| formula | symmetry | functional | result |
|---|---|---|---|
| orthorhombic FeVO4 | C222_1 | r2SCAN+U | volume of the unit cell 500.4 Å³; number of formula units Z 4 |
| rhombohedral Ag2MnSnBr6 | R-3 | PET-OMat-S (machine-learned potential) | volume of the unit cell (hexagonal axes) 882.5 Å³; number of formula units Z 3; volume per atom 29.42 Å³ |
| BeAg2SnTe4 | I-4 | SOGGA | unit cell volume (16 atoms) 462.9 Å³ |
| rhombohedral Y8GaSe4S3 | R-3m | r2SCAN | cell volume (hexagonal axes, Z = 3) 1115 Å³ |
| ThFeC | P42/mmc | PBEsol | cell volume V 98.28 Å³; number of formula units Z 2 |
| rhombohedral PtS | R-3m | optB86b-vdW | volume of the conventional unit cell (hexagonal axes) 213.5 Å³; number of atoms in the cell 12 |
| monoclinic CuZnCoFeS4 | P2 | r2SCAN+rVV10 | unit cell volume (Z = 2) 291.4 Å³ |
| rhombohedral AlSiSe | R-3m | r2SCAN+D4 | cell volume (hexagonal axes) 422.6 Å³; number of formula units Z 6 |
| monoclinic Tl2Ag2ThTe4 | C2/m | r2SCAN+rVV10 | volume of the conventional unit cell 567.0 Å³; number of atoms in the cell 18 |
| cubic Hf3Sn | Pm-3n | HSE06 | conventional cell volume (8 atoms) 174.5 Å³ |
| B1 KBr | - | PBE | unit cell volume (8 atoms) 302.5 Å³ |
| monoclinic Rb2BiSbTe4 | P2/m | r2SCAN+rVV10 | cell volume V 300.5 Å³; number of atoms in the cell 8 |
| monoclinic HfMoSb4 | Cm | r2SCAN+rVV10 | unit cell volume 273.8 Å³; number of atoms in the cell 12 |
| orthorhombic Co2C | Pnnm | HSE06 | cell volume (6 atoms) 51.87 Å³; volume per atom 8.644 Å³ |
| 1T-NiTe2 | P-3m1 | rev-vdW-DF2 | unit cell volume (Z = 1) 68.01 Å³; volume per atom 22.67 Å³ |
| monoclinic La7Ga16MoO36 | Cm | r2SCAN | unit cell volume (120 atoms) 1535 Å³ |
| Ti3Co2RuSi3 | Amm2 | r2SCAN | unit cell volume 238.2 Å³; number of formula units Z 2 |
| Cd2Ge2As3P | C2 | r2SCAN+rVV10 | cell volume V 387.2 Å³; number of atoms in the cell 16 |
| ZnAl2SiN4 | I-42m | optPBE-vdW | conventional cell volume 170.1 Å³; number of formula units Z 2; volume per atom 10.63 Å³ |
| CaMgCd2O4 | Pmn21 | r2SCAN | unit-cell volume 243.7 Å³; number of atoms in the cell 16 |
| orthorhombic RbHg2AlSe4 | I222 | r2SCAN+rVV10 | unit cell volume 473.4 Å³; number of atoms in the cell 16 |
| tetragonal RuRhPdPt | P4mm | r2SCAN | conventional cell volume 57.36 Å³; number of formula units Z 1; volume per atom 14.34 Å³ |
| β-SiC | - | revPBE+SOC | volume of the conventional unit cell (8 atoms) 84.79 Å³; volume per atom 10.60 Å³ |
| ZnGeN2 | P3m1 | PBE+D3(BJ) | unit cell volume (Z = 1) 47.39 Å³ |
| orthorhombic RbAuSeS | Pmc2_1 | PBEsol | cell volume (Z = 2) 219.7 Å³; volume per atom 27.46 Å³ |
| tetragonal Mo5Ge3 | I4/mcm | r2SCAN | cell volume (32 atoms) 481.0 Å³; volume per atom 15.03 Å³ |
| tetragonal Pb2HfZrO6 | P4mm | SevenNet-0 (machine-learned potential) | unit-cell volume 148.8 Å³; number of formula units Z 1 |
| tetragonal W3Re | P4/mmm | r2SCAN | volume of the conventional unit cell (Z = 1) 62.66 Å³; volume per atom 15.66 Å³ |
| RuCo3Cu | R3m | PBEsol | volume of the conventional unit cell (hexagonal axes) 170.2 Å³; number of atoms in the cell 15; volume per atom 11.35 Å³ |
| KPbPtBr6 | P1 | r2SCAN+rVV10 | volume of the unit cell 268.7 Å³; number of atoms in the cell 9 |
| tetragonal BaCuZnGe2 | I-4m2 | r2SCAN | unit cell volume 207.0 Å³; number of formula units Z 2 |
| orthorhombic Ni2Al | Cmc2_1 | r2SCAN+rVV10 | unit-cell volume 138.5 Å³; number of formula units Z 4 |